DFT results

Task: estimate the PBEsol+DMFT result for Mn2As (manganese arsenide) (F-43m).
Answer: Sommerfeld parameter γ 16.608 mJ/(mol K²)

Task: estimate the PBEsol+DMFT result for the Au-Ag-Co-In compound Au2AgCoIn2 (P-4m2) (remark: not the ground state).
Answer: Sommerfeld parameter γ 92.82 mJ/(mol K²)

Q: What does PBEsol+DMFT give for the W-Ru-Co compound W4Ru3Co (I4/mmm)?
A: The Sommerfeld parameter γ is 20.432 mJ/(mol K²).

Q: What does PBEsol+DMFT give for ZrNiAs (zirconium nickel arsenide) (Cmcm) (+0.8% equibiaxial strain in (001))?
A: The Sommerfeld parameter γ is 6.375 mJ/(mol K²).

Task: estimate the PBEsol+DMFT result for V2MoS5Te (P3m1) (on the lattice of W2MoS5Te).
Answer: Sommerfeld parameter γ 40.788 mJ/(mol K²)

Q: What does PBEsol+DMFT give for the Pd-Rh-Al compound PdRhAl4 (P4/mmm) (1/1 superlattice)?
A: The Sommerfeld parameter γ is 6.108 mJ/(mol K²).

Task: estimate the PBEsol+DMFT result for the Co-Cu-Al compound Co5CuAl4 (P4/mmm).
Answer: Sommerfeld parameter γ 17.44 mJ/(mol K²)

Task: estimate the PBEsol+DMFT result for the Co-Ni compound CoNi5 (P2/m).
Answer: Sommerfeld parameter γ 133.20 mJ/(mol K²)